Simulation summary

LiCs₃Ge₉ [#75] was studied in r²SCAN, where its calculated density equals 3.54 g/cm^3 and its cohesive energy Ec equals 3.13 eV atom⁻¹.
Within r²SCAN+rVV10, AgTe₂Se₃ [#71] is found to have a worst-axis resistivity scaling figure of merit ρ0 × λ of 19.4 ×10⁻¹⁶ Ω m².
Cu₂GdO₄ [#15] was studied in r²SCAN, where its max. phonon frequency equals 647 cm^-1, its DOS-weighted average phonon frequency ωav equals 340 cm^-1, its Debye temperature from the mean lattice vibrational frequency equals 653 K, its maximum phonon gap width Δω_max equals 0 cm^-1, its ZPE equals 63.3 meV atom⁻¹ and its specific heat at constant volume at 298 K equals 0.392 J g⁻¹ K⁻¹.
Within r²SCAN, the neutral zinc vacancy (VZn) (next to 8 La, 2 Pt and 4 Zn) in Zn₅PtLa₆ [#12] (supercell size: 36 atoms) is found to have an electronic density of states near the Fermi level (within about 0.4 eV) of 0.834 states/eV per atom.
PdHfAs [#189] was studied in r²SCAN, where its ε2 at 3 eV excluding the intraband (Drude) term equals 15 and its ε2 at 5 eV excluding the intraband (Drude) term equals 10.
BiZn₂Sr₂AsF₂ [#74] was studied in BEEF-vdW, where its calculated energy band gap equals 0.26 eV.
Within r²SCAN, Mo3Sc on amorphous HfSiO4 (remark: a learned potential made the glass; this method failed a lab check: effective work function on HfO₂) is found to have an effective work function of the metal on the dielectric of 3.80 eV.
Within r²SCAN, Ca5Pt2Au2 [Cmce] is found to have a plasma frequency ωp of 2.84 eV, an rms Fermi velocity ⟨v_F²⟩^(1/2) of 3.95 ×10⁵ m/s, a λ × ρ0 of 26.7 ×10⁻¹⁶ Ω m², a smallest intraband plasma frequency of 2.74 eV, a maximum Drude plasma frequency of 2.97 eV and a product of bulk resistivity and mean free path (ρ0λ) along the optimal axis of 24.3 ×10⁻¹⁶ Ω m².
Within r²SCAN+rVV10, Cmc21 Si2N2O(110) on P63mc GaN(10-10) is found to have an ideal work of separation (W_sep) of 1.67 J m⁻², a minimum interfacial distance of 1.83 Å and an interface dipole barrier of 0.94 eV.
Pt₂RhTa [#123] was studied in SevenNet-l3i5 (machine-learned potential) (remark: without LO-TO splitting), where its highest Γ-point phonon frequency equals 192 cm^-1.
Within r²SCAN, AmLaO₄ [#166] is found to have a reflectivity (450 nm) of 17 %, a reflectivity (550 nm) of 19 %, a reflectivity (633 nm) of 23 % and a reflectivity (650 nm) of 22 %.
CsIBr6 [P-1] was studied in MGGAC (remark: doubtful), where its electron effective mass m* equals 1.07 m0.
Ga₇Ca₂Ge [#115] was studied in r²SCAN, where its worst-axis resistivity scaling figure of merit ρ0 × λ equals 82.5 ×10⁻¹⁶ Ω m².
Within r²SCAN+rVV10, SnPdSe₃ [#12] (evaluated at temperature T = 300 K) is found to have a cubic anharmonic force as a percentage of the harmonic force at classical thermal displacements of 18, a percent of heat-carrying phonon scattering due to four-phonon processes of 17 and a tunnelling contribution as a percentage of thermal conductivity of 1.
Within r²SCAN, Ta₃Ti₃N₇ [#146] is found to have a calculated density of 9.49 g/cm^3, a cohesive energy Ec of 7.07 eV atom⁻¹ and a density of states at the Fermi level of 0.17 per eV per atom.
Within r²SCAN, Zn₄Ni₁₅Cr [#123] is found to have a mean atoms-in-molecules (AIM) charge on Cr of 0.87 e, a mean atoms-in-molecules (AIM) charge on Ni of -0.14 e and a mean atoms-in-molecules (AIM) charge on Zn of 0.31 e.
VHfAlO₆ [#13] was studied in r²SCAN, where its E_f equals -3.11 eV atom⁻¹.
Within r²SCAN, Pd₁₂La₄Ge [#229] is found to have a La 5d projected DOS at the Fermi level (states/eV per La atom) of 0.24, a La 4f projected DOS at the Fermi level (states/eV per La atom) of 0.036, a Pd 4d projected DOS at the Fermi level (states/eV per Pd atom) of 0.12, a Ge 4s projected DOS at the Fermi level (states/eV per Ge atom) of 0.018 and a Ge 4p projected DOS at the Fermi level (states/eV per Ge atom) of 0.66.
Hg5Se2Te3 [R3m] (on the lattice of Cd5Se2Te3) was studied in r²SCAN, where its lowest optical-branch frequency at the BZ center (negative for an imaginary mode) equals 14.74 cm^-1.
LiSrSb [#187] (in the SrLiBi lattice) was studied in HISS+SOC, where its calculated energy band gap equals 0.79 eV.
Cd4SSeTe2 [Cm] was studied in r²SCAN, where its hole effective mass mh* harmonically averaged over directions equals 0.220 m0.
Within r²SCAN+rVV10, C₂₂H₂₇Cl₂NSn [#5] is found to have an electric field gradient Vzz at N of 0.26 ×10²¹ V/m², a quadrupole asymmetry parameter for nitrogen of 0.33, a magnitude of CQ(N) of 0.127 MHz, a highest nuclear quadrupole resonance frequency of nitrogen of 0.106 MHz, an electric field gradient Vzz at Sn of 39.5 ×10²¹ V/m² and a quadrupole asymmetry parameter for tin of 0.07.
Within r²SCAN, germanium on the aluminum site (GeAl) in Al₄RhIr₃ [#139] (sublattice concentration 1/16) is found to have a substitutional energy of 2.59 eV.
Within r²SCAN, a (001)-oriented surface of Pd₂LaO₄ [#88] (terminated by half a plane of La over 2 O) is found to have a work function of 4.59 eV.